Calculations on TaW$_7$ (space group P4/mmm) (+1% equibiaxial strain in (100)) with DFT (PBEsol) yield a density of states within about 0.2 eV of the Fermi level of 0.367 states/eV per atom, an energy relative to the unstrained cell of 5.154 meV/atom and a mean in-plane stress, positive in tension of 5.220 GPa. Calculations on MgMnV(PO4)2F2 (space group P-1) with r2SCAN+U yield an isochoric specific heat at 298 K of 0.715 J/(g K). Calculations on Cu2GeSe3 (space group Cc) with r2SCAN meta-GGA yield an elastic constant (C11) of 118 GPa, an elastic constant (C12) of 46.3 GPa, an elastic constant (C13) of 39.9 GPa, an elastic constant (C22) of 118 GPa, an elastic constant (C23) of 41.3 GPa and an elastic constant (C33) of 117 GPa. Calculations on SrAgAs (space group P$\bar{6}$m2) with r2SCAN meta-GGA yield a formation energy of -0.9 eV/atom.